DFT results

DFT-r2SCAN gives a random alloy of Ga1.958Lu0.042O3 [C2/m] an energy of formation of -2.12 eV/atom.
TM predicts that Mg3HgSe4 [No. 38] has an energy of formation of -0.96 eV/atom.
PET-OMAD-S (machine-learned potential) predicts that Al4PtIr3 [No. 123] has an energy of formation of -0.92 eV/atom.
DFT-r2SCAN gives AuRhRu2La6 [No. 146] an energy of formation of -0.46 eV/atom.
r2SCAN+SOC gives ZrCu2Al [P63/mmc] an energy of formation of -0.40 eV/atom.
DFT-HSE06 predicts that Cu2SO [No. 69] (remark: doubtful: it relaxed to a cell whose proportions differ from the given one's by over 8%) has an energy of formation of -0.18 eV/atom.
r2SCAN+D3 gives AgAuTe4 [P2/c] an energy of formation of -0.08 eV/atom.
DFT-HSE06 gives SrMgO2 [Pnma] an energy of formation of -2.68 eV/atom.
optB88-vdW gives Fe2SrAs2 [No. 139] an energy of formation of -0.60 eV/atom.
r2SCAN+rVV10 predicts that a random substitutional alloy of InP0.244Sb0.756 [No. 216] has an energy of formation of -0.21 eV/atom.
MACE-MPA-0 (machine-learned potential) gives TaNb4N5 [Cm] an energy of formation of -1.09 eV/atom.
r2SCAN+U predicts that CrCu2Tl3F9 [No. 12] has an energy of formation of -2.16 eV/atom.
DFT-PBEsol predicts that ScLuSe2 [No. 123] has an energy of formation of -1.65 eV/atom.
DFT-r2SCAN gives RhRu5Ta4 [No. 12] an energy of formation of -0.44 eV/atom.
DFT-PBEsol gives Hf2ZrN [Cmmm] an energy of formation of -1.02 eV/atom.
DFT-r2SCAN gives BaCu2P2S6 [P-1] an energy of formation of -0.75 eV/atom.
BEEF-vdW gives LaMgNi4 [F-43m] an energy of formation of -0.32 eV/atom.
DFT-r2SCAN gives AlV4C3 MAX phase an energy of formation of -0.61 eV/atom.
DFT (LDA) gives HgCdBeTe3 [No. 156] an energy of formation of -0.22 eV/atom.
r2SCAN0 predicts that ureyite (CrNaSi2O6) has an energy of formation of -2.88 eV/atom.
DFT-r2SCAN predicts that NbPd12Au3 [P4/mmm] has an energy of formation of -0.19 eV/atom.
r2SCAN+rVV10 predicts that MnNi2Se3 [No. 11] has an energy of formation of -0.44 eV/atom.
DFT-PBEsol gives Zr3N4 [R-3m] an energy of formation of -1.64 eV/atom.
r2SCAN+rVV10 gives NdCe2Rb3Se6 [No. 12] an energy of formation of -2.02 eV/atom.
DFT-HSE06 predicts that SnHgS2 [R3m] has an energy of formation of -0.21 eV/atom.
DFT-HSE06 gives LaTh2GeSi4 [Amm2] an energy of formation of -0.72 eV/atom.
r2SCAN+rVV10 gives C15H16N2O6 [No. 4] an energy of formation of -0.26 eV/atom.
DFT-r2SCAN gives open-framework Si (Si24) an energy of formation of 0.05 eV/atom.
DFT-r2SCAN predicts that Cu2Pt3Ca [No. 191] has an energy of formation of -0.56 eV/atom.
DFT-PBEsol predicts that BaPt2As2 [I4/mmm] has an energy of formation of -0.79 eV/atom.
r2SCAN+rVV10 gives Bi2Sr5Te2S6 [No. 164] an energy of formation of -1.76 eV/atom.
DFT-r2SCAN gives GaTi2C MAX phase an energy of formation of -0.85 eV/atom.